## BaBe5P4 (P-1)
r2SCAN meta-GGA results
unit cell volume: 311.2 Å³
number of atoms in the cell: 20

## tetragonal TaZn2Sb (I-4m2, tetragonal)
GGA-PBEsol results
unit cell volume (8 atoms): 133.3 Å³

## triclinic Rb4CoO3 (P-1, triclinic)
PBE+U results
volume of the unit cell: 383.0 Å³
number of formula units Z: 2

## hexagonal Pd2Cu3In3 (P-62m, hexagonal)
SOGGA11 results
cell volume: 141.5 Å³
number of formula units Z: 1
volume per atom: 17.68 Å³

## orthorhombic NbW (Cmm2, orthorhombic)
GGA-PBEsol results
unit cell volume (12 atoms): 197.5 Å³

## monoclinic Mg3CdZn2Te6 (Pm, monoclinic)
GGA-PBE results
unit cell volume (12 atoms): 397.2 Å³
volume per atom: 33.10 Å³

## tetragonal SrIrN (P42/mmc, tetragonal)
r2SCAN meta-GGA results
cell volume V (6 atoms): 111.4 Å³

## trigonal WSb2Se5 (P312, trigonal)
r2SCAN+rVV10 results
conventional cell volume (Z = 4): 815.7 Å³
volume per atom: 25.49 Å³

## monoclinic SrTaF7 (P21/m, monoclinic)
PET-MAD-S 1.6 (machine-learned potential) results
volume of the unit cell: 235.1 Å³
number of atoms in the cell: 18

## HfWTiC (P-6m2)
PET-OMAD-S (machine-learned potential) results
unit-cell volume (8 atoms): 118.1 Å³

## Ca2TaMoO6 (P21/c)
HSE06 hybrid DFT results
unit-cell volume: 243.0 Å³
number of formula units Z: 2
volume per atom: 12.15 Å³

## cubic FeSi (Pm-3m, cubic)
SOGGA11 results
unit cell volume (Z = 1): 21.76 Å³